Simulation summary

HSE06 predicts that Sn2Rh in Fm-3m has a volume of the unit cell (Z = 4) of 252.2 Å³ and a volume per atom of 21.02 Å³.
PBEsol gives RbTaS3 in Amm2 a volume of the unit cell of 230.0 Å³ and a number of atoms in the cell of 10.
HSEsol predicts that GaNdBaO4 in P2_12_12_1 has a volume of the unit cell (Z = 4) of 401.2 Å³.
MACE-MPA-0 (machine-learned potential) predicts that SnZrMg4O8 in P2/m has a volume of the unit cell (Z = 1) of 164.7 Å³.
HSE06 predicts that AgPdNi3 in C2/c (remark: doubtful: the cell isn't fully relaxed) has a volume of the unit cell of 278.3 Å³ and a number of atoms in the cell of 20.
HSE06 predicts that ZnLuNi in P-62m has a volume of the unit cell of 155.3 Å³, a number of formula units Z of 3 and a volume per atom of 17.25 Å³.
PBEsol gives AlInO3 in C2/m a volume of the unit cell of 236.8 Å³ and a number of atoms in the cell of 20.
r²SCAN predicts that MgYPd in P-62m has a volume of the unit cell (Z = 3) of 194.7 Å³.
r²SCAN predicts that Sn2Au5Ba in Immm has a volume of the unit cell (Z = 2) of 376.6 Å³ and a volume per atom of 23.54 Å³.
SevenNet-0+D3(BJ) (machine-learned potential) gives AlZn2NSe2 in Cmc2_1 a volume of the unit cell of 432.7 Å³, a number of atoms in the cell of 24 and a volume per atom of 18.03 Å³.
r²SCAN predicts that BiPd5CsS2 in P4/mmm has a volume of the unit cell (9 atoms) of 188.1 Å³.
SevenNet-l3i5 (machine-learned potential) predicts that ZnNi2Sc3 in P4/mmm has a volume of the unit cell of 101.9 Å³, a number of formula units Z of 1 and a volume per atom of 16.98 Å³.
r²SCAN predicts that AlOsNbMg in F-43m has a volume of the unit cell (16 atoms) of 248.3 Å³.
r²SCAN gives NbYF6 in P312 a volume of the unit cell (Z = 7) of 965.4 Å³.
PBE predicts that SrBi2O6 in P-31m has a volume of the unit cell of 149.7 Å³, a number of atoms in the cell of 9 and a volume per atom of 16.64 Å³.
r²SCAN+rVV10 predicts that Zn3BeS4 in I-42m has a volume of the unit cell of 287.3 Å³ and a number of atoms in the cell of 16.
PBEsol predicts that TaPb2LuO6 in R3 has a volume of the unit cell (hexagonal axes, 30 atoms) of 454.6 Å³.
r²SCAN+rVV10 predicts that Bi4O5S in P-1 has a volume of the unit cell (Z = 2) of 352.8 Å³.
HSE06 predicts that Ca3BN3 in P6_3/m has a volume of the unit cell (Z = 2) of 197.3 Å³ and a volume per atom of 14.09 Å³.
r²SCAN+rVV10 predicts that AgRb5O2S in P4/mmm has a volume of the unit cell of 279.0 Å³, a number of atoms in the cell of 9 and a volume per atom of 31.00 Å³.
r²SCAN predicts that Zn4MgSe5 in I-4 has a volume of the unit cell (20 atoms) of 468.4 Å³.
PBEsol gives Zn7Cu in Fm-3m a volume of the unit cell (Z = 4) of 434.8 Å³.
r²SCAN+rVV10 gives NaLiSn2Br3Cl3 in R3 a volume of the unit cell (hexagonal axes) of 855.3 Å³ and a number of atoms in the cell of 30.
PBEsol gives SnCs2Cl4IBr in I4mm a volume of the unit cell (18 atoms) of 609.1 Å³ and a volume per atom of 33.84 Å³.
HISS gives RuGe2 in I4/mcm a volume of the unit cell (12 atoms) of 180.3 Å³.
r²SCAN predicts that Al6Ir7Mn3 in P4mm has a volume of the unit cell of 217.8 Å³ and a number of formula units Z of 1.
MACE-MPA-0 (machine-learned potential) gives Ti2PbBaO6 in Pmm2 (remark: doubtful: it relaxed to a cell whose proportions differ from the given one's by over 8%) a volume of the unit cell (Z = 1) of 139.3 Å³.
r²SCAN predicts that PtKN in P4_2/mmc has a volume of the unit cell of 123.5 Å³, a number of atoms in the cell of 6 and a volume per atom of 20.58 Å³.
PBE gives InBO3 in Pmmn a volume of the unit cell of 115.1 Å³ and a number of atoms in the cell of 10.
PBE+U predicts that BaTiO2S in P4/mmm has a volume of the unit cell of 84.08 Å³ and a number of formula units Z of 1.
r²SCAN+rVV10 predicts that ReYC in P4_2/mmc has a volume of the unit cell (6 atoms) of 100.3 Å³ and a volume per atom of 16.71 Å³.
r²SCAN predicts that GaNi2Mg in Fm-3m has a volume of the unit cell of 200.2 Å³ and a number of formula units Z of 4.